Calculated properties

According to DFT (r2SCAN), dilute-limit Cu incorporation in ReCoOs<sub>2</sub> (Cmcm, orthorhombic) has a dilute heat of solution of Cu of 0.95 eV, a dissolution energy of copper at saturation of 0.95 eV, a ΔV per Cu atom of 1.6 Å3 and an excess of the dissolution enthalpy at saturation over its element-referenced value of 0.00 eV.

According to DFT (r2SCAN), a dilute Cu solute in Ti2BN (Cmcm) has a dilute heat of solution of Cu of 1.78 eV, a dissolution energy of copper at saturation of 1.81 eV, a ΔV per Cu atom of 7.7 Å3 and an excess of the dissolution enthalpy at saturation over its element-referenced value of 0.02 eV.

According to DFT (r2SCAN), a dilute Cu solute in Hf2Zr2TiC3N2 (C2/m) has a dilute heat of solution of Cu of 2.51 eV, a dissolution energy of copper at saturation of 2.51 eV and a ΔV per Cu atom of -1.3 Å3.

At the DFT (r2SCAN) level, dilute-limit Cu incorporation in ZrTaC<sub>2</sub> (P6<sub>3</sub>/mmc, hexagonal) shows a dilute heat of solution of Cu of 2.09 eV, a dissolution energy of copper at saturation of 2.09 eV, a ΔV per Cu atom of 9.3 Å3 and an excess of the dissolution enthalpy at saturation over its element-referenced value of 0.00 eV.